First-principles data

ilmenite-type manganese metastannate [R3̄, rhombohedral], temperature: 300, mass of: Sn, mass: 47.9 by Boltzmann equation in r2SCAN, with Sn's mass set to 47.9 -> average phonon linewidth-to-frequency ratio at room temperature from the r2SCAN Boltzmann transport equation with the mass of one element modified 2.00 %, off-diagonal share of the phonon thermal conductivity at room temperature from r2SCAN Boltzmann transport with one atomic species assigned a different mass 4.75 %, four-phonon scattering fraction for heat-carrying modes at room temperature from the Boltzmann transport equation with r2SCAN and an altered atomic mass for one element 7.8 %, phonon mean free path at 50% cumulative lattice thermal conductivity at room temperature (BTE, r2SCAN, one element's mass changed) 46.3 nm